Formula	Space group	Functional	Remark	Net moment [μB/formula unit]
ZnMnTe₂	No. 187	DFT (LDA)	another spin order may be lower	4.68
Al₉Ga₆ZrLi₄	No. 166	DFT-r2SCAN	-	0.00
LiPbLuO4	Cmc21	DFT-r2SCAN	-	0.00
NbNpO₄	No. 15	r2SCAN+U	-	0.00
LiCs₂SbBr₆	No. 225	r2SCAN+rVV10	-	0.00
Mo₂SiO₇	No. 127	r2SCAN+rVV10	-	2.0
V₂CTe₂	No. 166	r2SCAN+rVV10	-	0.00
Pr2Zn6Ge3	P-62m	DFT-PBE	4f moments left out	0.00